Calculated properties

* Ca₄(CN₂)N₂ (Pnma): r2SCAN specific heat cv at 298 K 0.763 J/(g K)
* AlTiN2 (P4/mmm), (001) surface: r2SCAN surface energy 1.45 J/m²
* Li2AgBiCl6 (R3): r2SCAN electron effective mass 0.94 mₑ
* yttrium gold silicide YAu₄Si₂ (Cmmm): r2SCAN density of states at the Fermi level with spin-orbit coupling 0.28 per eV per atom
* BaCaCuGe3 (Fmmm): r2SCAN principal component of the electric field gradient at the barium site 3.65 ×10²¹ V/m², EFG asymmetry parameter η at the Ba site 0.36, magnitude of e²qQ/h at the Ba site 20.9 MHz, highest-frequency Ba NQR line 10.7 MHz, principal component of the electric field gradient at the calcium site -0.50 ×10²¹ V/m², EFG asymmetry parameter η at the Ca site 0.43
* AgAsCO (P2₁/m): LDA E_f 0.02 eV/atom
* AcAgSeS (R-3m): r2SCAN+rVV10 E_f -1.56 eV/atom
* Rh/GaSb (110): r2SCAN interfacial energy σ -0.354 J/m²
* lithium mercury iridium oxide Li₂Hg₂IrO₆ (C2/m): r2SCAN average Bader charge of Li 0.90 e, average Bader charge of Hg 0.93 e, average Bader charge of Ir 2.25 e, average Bader charge of O -0.99 e
* calcium platinum aluminum silicide CaPtAl₂Si (I4mm): r2SCAN shear modulus μ 54.4 GPa, elastic modulus (E) 138 GPa, transverse contraction ratio 0.27, theoretical density 5.70 g/cm³, bulk modulus under hydrostatic loading 99.2 GPa, universal anisotropy index A^U 0.09
* NpAsS (P4/nmm), +1.5% (001) biaxial strain: HSE06 (remark: doubtful: the k-mesh, or the interpolation on it, may be too coarse) net magnetization 1.25 Bohr magnetons per atom
* tin hafnium fluoride Sn₂HfF₈ (C2/m), +1.5% (001) biaxial strain: G0W0+BSE exciton binding energy (lowest direct state) 1.184 eV, refractive index at λ = 589 nm from the Bethe–Salpeter equation 1.730
* barium tritelluride (BaTe₃) (P4̄2₁m), Sb_Te center, growth environment most conducive to this defect, lattice site 2c (0, 0.5, 0.12): r2SCAN+rVV10 with HSE06 band edges (remark: further charges may be stable) E_form at the VBM (q = +1) 0.43 eV, E_form at the VBM (q = -1) 1.52 eV
* copper cadmium gallium selenide CuCd₂GaSe₄ (I4̄2m): r2SCAN+rVV10 mean phonon frequency ⟨ω⟩ for Cu atoms 112 cm^-1, mean phonon frequency ⟨ω⟩ for Cd atoms 102 cm^-1, mean phonon frequency ⟨ω⟩ for Ga atoms 172 cm^-1, mean phonon frequency ⟨ω⟩ for Se atoms 156 cm^-1
* lutetium copper oxide LuCuO₂ (R3̄m): r2SCANh ion-clamped dielectric constant 4.44, lowest Γ-point optical vibrational wavenumber 115 cm^-1, frequency of the highest optical mode at the Γ point (LO–TO splitting included) 733 cm^-1
* 1L-MoSi₂N₄ on a VS₂ electrode: r2SCAN+rVV10 unrelaxed work of adhesion 0.314 J/m², interlayer distance 3.27 Å, WF of the contact 5.77 eV, VL shift on addition of the two-dimensional layer -0.366 eV
* cesium gold zinc selenide CsAuZnSe₂ (Cmme): MACE-MPA-0 (machine-learned potential) volume per atom 31.4 A^3/atom
* Na5IrO6 (C2/m): r2SCAN nearest-neighbour Ir–O distance 1.90 Å, nearest-neighbour Na–O distance 2.27 Å
* scandium titanium aluminum nitride ScTi₂AlN (P4/mmm): r2SCAN mean interband ε″ (800–2500 nm) 18
* anti-K2NiF4-type Sr₄P₂O: r2SCAN + spin-orbit coupling intrinsic Seebeck coefficient at 900 K -519 μV K⁻¹
* Tl3PrS3 (P21/m): r2SCAN+rVV10 electron effective mass 0.33 mₑ
* cobalt phosphosulphide (CoPS) (Pbca): HSE06 + spin-orbit coupling intrinsic Seebeck coefficient at 900 K 526 μV K⁻¹
* trisilver arsenide (Ag₃As) (Pmmn): r2SCAN-L E_f 0.09 eV/atom
* Cu-Ag compound Cu₅Ag (P6̄m2): PBEsol minimum optical phonon frequency ω_min at the Γ point (imaginary modes negative) 47.51 cm^-1, ρab (phonon-limited, 300 K) 2.727 μΩ·cm, phonon-limited electrical resistivity ρc at 300 K 2.805 μΩ·cm, λe-ph 0.176, electron mean free path λ (300 K) 27.99 nm
* ZrI2 (Pmn21): r2SCAN+rVV10 bulk elastic modulus 27 GPa
* calcium bismuth indium chloride CaBiInCl₆ (P3̄1c): r2SCAN+rVV10 Cl 3p orbital occupancy per atom 5.5, mean energy of the filled chlorine 3p states measured from the valence band edge -2.74 eV
* Ba-La-Al compound Ba₃LaAl₈ (R3m): r2SCAN shear modulus μ 37.1 GPa, elastic modulus (E) 89.3 GPa, transverse contraction ratio 0.20, theoretical density 4.30 g/cm³, bulk modulus under hydrostatic loading 50.0 GPa, universal anisotropy index A^U 0.00
* cesium sodium manganese hydride Cs₂NaMnH₆ (P3̄m1), (112̄0)-oriented surface, film thickness 6.2 Å: PBEsol+DMFT largest screened d-shell local moment in the paramagnetic phase 3.435 μB, highest instantaneous on-site magnetic moment of the d electrons 3.610 μB
* NiCr₂V₃(PO₄)₆ (P1): r2SCAN+U net magnetization 0.03 Bohr magnetons per atom
* SrPt2Ga5 (Immm): r2SCAN elastic stiffness constant C44 39.0 GPa, elastic stiffness constant C55 38.2 GPa, elastic stiffness constant C66 49.1 GPa
* Pb₃CuGe₅O₁₄ (C2/c): r2SCAN+U distance to the convex hull 0.0 meV/atom, theoretical density 6.67 g/cm³, SOC-corrected formation energy -1.660 eV/atom
* sodium silver magnesium fluoride NaAgMgF₄ (Imma): r2SCAN electron effective mass 0.64 mₑ